magnesium metaphosphate (MgP<sub>2</sub>O<sub>6</sub>) (C2/c) | PBE0 | magnetic moment: 0.00 μB/formula unit
Pt<sub>4</sub>SnB<sub>2</sub> (I4/mcm) | r2SCAN | magnetic moment per formula unit: 0.00 μB
CoPt<sub>3</sub>Ni<sub>2</sub> (C2/m) | r2SCAN (remark: another spin order may be lower) | total magnetic moment: 4.74 μB per formula unit
CoIn (Pm-3m) | LDA+SOC | magnetic moment per formula unit: 0.20 μB
Na<sub>2</sub>AgFeF<sub>6</sub> (P2<sub>1</sub>/c) | r2SCAN | net moment m per formula unit: 0.00 Bohr magnetons
Ti<sub>2</sub>Ir<sub>2</sub>Co<sub>2</sub>ZnGa (P-4m2) | OFR2 (remark: other calculations of this phase find no net moment) | total magnetic moment: 1.08 μB/formula unit
Mn<sub>2</sub>FeO<sub>3</sub> (P2) | r²SCAN+U | net moment m per formula unit: 0.00 Bohr magnetons
Sn<sub>3</sub>Se<sub>2</sub>Br<sub>2</sub> (C2/m) | r²SCAN+rVV10 | magnetic moment: 0.00 μB per formula unit
Fe<sub>3</sub>Pt<sub>4</sub>Ni<sub>2</sub> (C2/m) | OFR2 | magnetic moment: 11.90 μB/formula unit
InZr<sub>2</sub>SnTe<sub>2</sub> (P-4m2) | r2SCAN | net moment m per formula unit: 0.00 Bohr magnetons
MgAl<sub>8</sub>V<sub>3</sub>O<sub>16</sub> (P1) | r²SCAN+U | net magnetic moment: 0.00 μB per formula unit
K2Sb4S7 (C2/c) | HSE06+D3 | total magnetic moment: 0.00 μB/formula unit
K<sub>2</sub>Ba<sub>2</sub>Ta<sub>3</sub>O<sub>10</sub> (I4/mmm) | r2SCAN | magnetic moment: 0.00 μB/formula unit
Ag<sub>3</sub>SbO<sub>4</sub> (Pmn2<sub>1</sub>) | HSE06 | magnetic moment: 0.00 μB/formula unit
Li<sub>4</sub>CaMgO<sub>4</sub> (P-3m1) | r2SCAN | magnetic moment: 0.00 μB per formula unit
rhombohedral chromium tribromide | rVV10 | net magnetic moment: 3.0 μB/formula unit
Fe3Co2Ni (Cmmm) | PBE (remark: another spin order may be lower) | magnetic moment per formula unit: 12.34 μB
Li2CuGaAs2 (I-42d, #122) | r2SCAN | magnetic moment per formula unit: 0.00 μB
CuHg<sub>2</sub>GaS<sub>4</sub> (I-4) | r2SCAN | total magnetic moment: 0.00 μB/formula unit
TaCo (Pm-3m) | WC (remark: not the ground state) | total spin moment: 1.68 μB/formula unit
Nb3MnFe2 (P4/mmm) | AM05 (remark: doubtful; another spin order may be lower) | total spin moment per formula unit: 1.69 μB
Fe<sub>5</sub>SiB<sub>2</sub> (I4/mcm) | r2SCAN | magnetic moment: 11.27 μB/formula unit
Ca2CrNbO6 (P21/c) | r²SCAN+U | magnetic moment: 0.00 μB/formula unit
CuSi<sub>2</sub>BP<sub>4</sub> (I-42m) | HSE06+D3 | total spin moment: 0.00 μB/formula unit
Cr<sub>3</sub>RuO<sub>6</sub>(OH)<sub>2</sub> (C2/m) | r2SCAN | net moment: 6.00 μB/formula unit
ThNiSi (I41md) | BEEF-vdW | net moment per formula unit: 0.00 μB
MnTiI2Cl2 (P-3m1) | HSE06 | magnetic moment per formula unit: 0.00 μB
InGaSnGe2Te (Pmma) | r²SCAN+rVV10 | magnetic moment: 0.00 μB per formula unit
Zr<sub>2</sub>CN (Fd-3m) | r2SCAN | magnetic moment per formula unit: 0.00 μB
Ti<sub>3</sub>Zn<sub>4</sub> (P6<sub>3</sub>/m) | r2SCAN | magnetic moment: 1.1 μB/formula unit
Mn<sub>4</sub>Fe (I4/m) | BLYP (remark: other calculations of this phase find no net moment) | total magnetic moment: 5.63 μB per formula unit
ScMn<sub>8</sub>Al<sub>4</sub> (C2) | PBE | total spin moment: 0.00 μB per formula unit